ScIrSi (space group P-62m) by SevenNet-l3i5 (machine-learned potential) -> ΔH_f -1.1 eV atom⁻¹
V₂MoSe₆ (space group P1), atomic ordering with P1 symmetry by BEEF-vdW (remark: doubtful: it includes the strain energy of another functional's geometry) -> ΔH_f -0.6 eV atom⁻¹